## orthorhombic Fe$_3$IrP$_2$ (Pmc2$_1$)
r²SCAN results
n(Fe 3d) per atom summed over filled states: 6.9
occupied Fe 3d band center relative to the Fermi level: -2.46 eV
n(Ir 5d) per atom summed over filled states: 7.9
occupied Ir 5d band center relative to the Fermi level: -3.75 eV
n(P 3p) per atom summed over filled states: 3.6
occupied P 3p band center relative to the Fermi level: -6.02 eV

## orthorhombic Cu$_3$IrSr (Cmcm)
r²SCAN results
n(Ir 5d) per atom summed over filled states: 8.2
occupied Ir 5d band center relative to the Fermi level: -3.09 eV
n(Cu 3d) per atom summed over filled states: 9.8
occupied Cu 3d band center relative to the Fermi level: -2.91 eV

## orthorhombic Cu$_3$In$_2$Pd$_3$ (Pmmm)
r²SCAN results
n(Pd 4d) per atom summed over filled states: 9.4
occupied Pd 4d band center relative to the Fermi level: -3.27 eV
n(Cu 3d) per atom summed over filled states: 9.8
occupied Cu 3d band center relative to the Fermi level: -2.92 eV
n(In 5s) per atom summed over filled states: 1.2
occupied In 5s band center relative to the Fermi level: -6.34 eV

## Sr3CuAg2 (Pnma)
r²SCAN results
n(Cu 3d) per atom summed over filled states: 9.9
occupied Cu 3d band center relative to the Fermi level: -2.81 eV
n(Ag 4d) per atom summed over filled states: 9.9
occupied Ag 4d band center relative to the Fermi level: -5.07 eV

## tetragonal FeMn$_4$Zr$_5$ (P4/mmm)
r²SCAN results
n(Zr 4d) per atom summed over filled states: 3.3
occupied Zr 4d band center relative to the Fermi level: -1.91 eV
n(Mn 3d) per atom summed over filled states: 5.6
occupied Mn 3d band center relative to the Fermi level: -2.85 eV
n(Fe 3d) per atom summed over filled states: 6.9
occupied Fe 3d band center relative to the Fermi level: -1.74 eV

## tetragonal BrI$_5$Rb$_2$Tc (I4mm)
r2SCAN+rVV10 results
n(Rb 4p) per atom summed over filled states: 6.0
mean energy of the filled rubidium 4p states measured from the valence band edge: -10.34 eV
n(Tc 4d) per atom summed over filled states: 5.6
mean energy of the filled technetium 4d states measured from the valence band edge: -2.98 eV
n(I 5p) per atom summed over filled states: 5.4
mean energy of the filled iodine 5p states measured from the valence band edge: -1.74 eV

## cubic Mg$_3$Ni$_{20}$P$_6$ (Fm$\bar{3}$m)
r²SCAN results
n(Ni 3d) per atom summed over filled states: 8.9
occupied Ni 3d band center relative to the Fermi level: -2.19 eV
n(P 3p) per atom summed over filled states: 3.9
occupied P 3p band center relative to the Fermi level: -6.17 eV

## tetragonal CoCu$_3$Ge$_4$La$_2$ (P$\bar{4}$m2)
r²SCAN results
n(Cu 3d) per atom summed over filled states: 9.7
occupied Cu 3d band center relative to the Fermi level: -3.55 eV
n(Ge 4s) per atom summed over filled states: 1.5
occupied Ge 4s band center relative to the Fermi level: -8.70 eV
n(Ge 4p) per atom summed over filled states: 3.1
occupied Ge 4p band center relative to the Fermi level: -3.09 eV

## hexagonal CuNi$_6$V (P$\bar{6}$m2)
r²SCAN results
n(V 3d) per atom summed over filled states: 3.9
occupied V 3d band center relative to the Fermi level: -2.70 eV
n(Ni 3d) per atom summed over filled states: 8.8
occupied Ni 3d band center relative to the Fermi level: -2.08 eV
n(Cu 3d) per atom summed over filled states: 9.7
occupied Cu 3d band center relative to the Fermi level: -2.99 eV

## La2Rh4Sb3As (P-4m2)
r²SCAN results
n(La 5d) per atom summed over filled states: 2.2
occupied La 5d band center relative to the Fermi level: -2.50 eV
n(La 4f) per atom summed over filled states: 0.2
occupied La 4f band center relative to the Fermi level: -1.82 eV
n(Rh 4d) per atom summed over filled states: 8.4
occupied Rh 4d band center relative to the Fermi level: -2.71 eV

## AuPaCl6 (P-1)
r2SCAN+rVV10 results
n(Au 5d) per atom summed over filled states: 9.6
mean energy of the filled gold 5d states measured from the valence band edge: -1.60 eV
n(Pa 6d) per atom summed over filled states: 2.5
n(Pa 5f) per atom summed over filled states: 1.6
mean energy of the filled protactinium 5f states measured from the valence band edge: -1.67 eV
n(Cl 3p) per atom summed over filled states: 5.2

## TiNb14Cr (Cmmm)
r²SCAN results
n(Ti 3d) per atom summed over filled states: 2.8
occupied Ti 3d band center relative to the Fermi level: -1.34 eV
n(Nb 4d) per atom summed over filled states: 4.3
occupied Nb 4d band center relative to the Fermi level: -1.69 eV
n(Cr 3d) per atom summed over filled states: 4.9
occupied Cr 3d band center relative to the Fermi level: -2.01 eV

## trigonal CdCl$_6$CsIn (P312)
r2SCAN+rVV10 results
n(Cs 5p) per atom summed over filled states: 6.0
mean energy of the filled cesium 5p states measured from the valence band edge: -5.76 eV
n(Cd 4d) per atom summed over filled states: 10
mean energy of the filled cadmium 4d states measured from the valence band edge: -6.20 eV
n(In 5s) per atom summed over filled states: 0.8
mean energy of the filled indium 5s states measured from the valence band edge: -5.86 eV

## monoclinic Cl$_6$FeSrTl$_2$ (P2$_1$/c)
r2SCAN+U+rVV10 results
n(Tl 6s) per atom summed over filled states: 2.0
mean energy of the filled thallium 6s states measured from the valence band edge: -3.46 eV
n(Tl 6p) per atom summed over filled states: 0.8
n(Fe 3d) per atom summed over filled states: 6.2
mean energy of the filled iron 3d states measured from the valence band edge: -3.58 eV
n(Cl 3p) per atom summed over filled states: 5.6

## monoclinic Am$_2$CuMnO$_6$ (P2$_1$/c)
r2SCAN+U results
n(Am 5f) per atom summed over filled states: 6.2
occupied Am 5f band center relative to the Fermi level: -0.96 eV
n(O 2p) per atom summed over filled states: 4.9
occupied O 2p band center relative to the Fermi level: -4.09 eV

## monoclinic ordered Cs$_{0.4}$Na$_{0.6}$H (C2/m)
r²SCAN results
n(Cs 5p) per atom summed over filled states: 6.0
mean energy of the filled cesium 5p states measured from the valence band edge: -8.01 eV
n(H 1s) per atom summed over filled states: 1.6
mean energy of the filled hydrogen 1s states measured from the valence band edge: -0.63 eV

## monoclinic Co$_2$F$_8$SrZn (P2/m)
r2SCAN+U results
n(Zn 3d) per atom summed over filled states: 10
mean energy of the filled zinc 3d states measured from the valence band edge: -4.06 eV
n(Co 3d) per atom summed over filled states: 7.1
mean energy of the filled cobalt 3d states measured from the valence band edge: -2.15 eV
n(F 2p) per atom summed over filled states: 5.8
mean energy of the filled fluorine 2p states measured from the valence band edge: -3.61 eV

## orthorhombic Ru$_6$TaTi$_5$ (Immm)
r²SCAN results
n(Ti 3d) per atom summed over filled states: 2.7
occupied Ti 3d band center relative to the Fermi level: -2.97 eV
n(Ta 5d) per atom summed over filled states: 3.8
occupied Ta 5d band center relative to the Fermi level: -3.73 eV
n(Ru 4d) per atom summed over filled states: 7.4
occupied Ru 4d band center relative to the Fermi level: -3.36 eV

## tetragonal AuNbPd (I4mm)
r²SCAN results
n(Nb 4d) per atom summed over filled states: 4.2
occupied Nb 4d band center relative to the Fermi level: -2.40 eV
n(Pd 4d) per atom summed over filled states: 9.2
occupied Pd 4d band center relative to the Fermi level: -3.22 eV
n(Au 5d) per atom summed over filled states: 9.6
occupied Au 5d band center relative to the Fermi level: -5.02 eV

## orthorhombic MgNi$_6$Sb (Pmm2)
r²SCAN results
n(Ni 3d) per atom summed over filled states: 9.0
occupied Ni 3d band center relative to the Fermi level: -1.81 eV
n(Sb 5s) per atom summed over filled states: 1.6
occupied Sb 5s band center relative to the Fermi level: -11.07 eV
n(Sb 5p) per atom summed over filled states: 3.7
occupied Sb 5p band center relative to the Fermi level: -5.30 eV

## CeIr2Ge2 (P4/nmm)
r²SCAN results
n(Ce 5d) per atom summed over filled states: 2.2
occupied Ce 5d band center relative to the Fermi level: -2.85 eV
n(Ce 4f) per atom summed over filled states: 1.1
occupied Ce 4f band center relative to the Fermi level: -0.48 eV
n(Ir 5d) per atom summed over filled states: 8.0
occupied Ir 5d band center relative to the Fermi level: -3.07 eV

## tetragonal Ga$_2$GeSe (I$\bar{4}$2d)
r²SCAN results
n(Ga 4s) per atom summed over filled states: 1.1
mean energy of the filled gallium 4s states measured from the valence band edge: -6.38 eV
n(Ga 4p) per atom summed over filled states: 1.8
n(Ge 4s) per atom summed over filled states: 1.2
mean energy of the filled germanium 4s states measured from the valence band edge: -8.45 eV
n(Ge 4p) per atom summed over filled states: 3.0

## hexagonal Bi$_2$Hf$_6$Zn (P$\bar{6}$2m)
r²SCAN results
n(Bi 6p) per atom summed over filled states: 3.6
occupied Bi 6p band center relative to the Fermi level: -3.85 eV

## BaTh2S5 (P21/c)
r2SCAN+rVV10 results
n(Ba 5p) per atom summed over filled states: 6.0
mean energy of the filled barium 5p states measured from the valence band edge: -12.17 eV
n(Th 6d) per atom summed over filled states: 2.2
n(Th 5f) per atom summed over filled states: 0.6
mean energy of the filled thorium 5f states measured from the valence band edge: -1.59 eV
n(S 3p) per atom summed over filled states: 4.7

## monoclinic C$_{10}$H$_6$N$_2$O$_6$Re$_2$ (P2$_1$/m)
r2SCAN+rVV10 results
n(Re 5d) per atom summed over filled states: 5.9
mean energy of the filled rhenium 5d states measured from the valence band edge: -2.15 eV
n(C 2p) per atom summed over filled states: 2.3
mean energy of the filled carbon 2p states measured from the valence band edge: -5.40 eV
n(O 2p) per atom summed over filled states: 4.4
mean energy of the filled oxygen 2p states measured from the valence band edge: -5.71 eV

## trigonal CeGa$_2$GdI$_2$ (P3m1)
r2SCAN+rVV10 results
n(Ce 5d) per atom summed over filled states: 2.0
n(Ce 4f) per atom summed over filled states: 1.2
occupied Ce 4f band center relative to the Fermi level: -0.34 eV
n(Gd 5d) per atom summed over filled states: 2.0
n(Gd 4f) per atom summed over filled states: 7.0
occupied Gd 4f band center relative to the Fermi level: -5.80 eV

## Mg2SCl2 (P-3m1)
r2SCAN+rVV10 results
n(S 3p) per atom summed over filled states: 5.5
mean energy of the filled sulfur 3p states measured from the valence band edge: -1.81 eV
n(Cl 3p) per atom summed over filled states: 5.7
mean energy of the filled chlorine 3p states measured from the valence band edge: -2.81 eV

## triclinic C$_{11}$H$_{13}$N$_3$O$_3$ (P$\bar{1}$)
r2SCAN+rVV10 results
n(C 2p) per atom summed over filled states: 2.8
mean energy of the filled carbon 2p states measured from the valence band edge: -4.36 eV
n(H 1s) per atom summed over filled states: 0.6
mean energy of the filled hydrogen 1s states measured from the valence band edge: -5.17 eV
n(O 2p) per atom summed over filled states: 4.8
mean energy of the filled oxygen 2p states measured from the valence band edge: -3.52 eV

## KTlSiF6 (P312)
r²SCAN results
n(K 3p) per atom summed over filled states: 6.0
mean energy of the filled potassium 3p states measured from the valence band edge: -10.06 eV
n(Tl 6s) per atom summed over filled states: 1.9
mean energy of the filled thallium 6s states measured from the valence band edge: -1.28 eV
n(Tl 6p) per atom summed over filled states: 0.3
mean energy of the filled thallium 6p states measured from the valence band edge: -2.89 eV

## orthorhombic Ge$_2$LaNi (Cmcm)
r²SCAN results
n(La 5d) per atom summed over filled states: 2.2
occupied La 5d band center relative to the Fermi level: -2.71 eV
n(La 4f) per atom summed over filled states: 0.2
occupied La 4f band center relative to the Fermi level: -1.78 eV
n(Ni 3d) per atom summed over filled states: 8.9
occupied Ni 3d band center relative to the Fermi level: -2.14 eV

## rhombohedral Eu$_6$NpO$_{12}$ (R$\bar{3}$)
r²SCAN results
n(Np 5f) per atom summed over filled states: 3.6
mean energy of the filled neptunium 5f states measured from the valence band edge: -2.08 eV
n(O 2p) per atom summed over filled states: 4.7
mean energy of the filled oxygen 2p states measured from the valence band edge: -2.63 eV

## cubic BiInSn$_2$ (Fm$\bar{3}$m)
r2SCAN+rVV10 results
n(In 5s) per atom summed over filled states: 1.5
occupied In 5s band center relative to the Fermi level: -4.60 eV
n(In 5p) per atom summed over filled states: 1.7
occupied In 5p band center relative to the Fermi level: -4.00 eV
n(Sn 5s) per atom summed over filled states: 1.7
occupied Sn 5s band center relative to the Fermi level: -6.54 eV